Calculated properties

r2SCAN+U+rVV10 gives Mn₂Cs₃I₈ (R3̄m, #166) a cell volume (hexagonal axes) of 1796 Å³ and a number of formula units Z of 3.
HSE06+D3 predicts that Na₂Ti₆O₁₃ (disodium hexatitanate) (C2/m, #12) has a cell volume (42 atoms) of 495.2 Å³.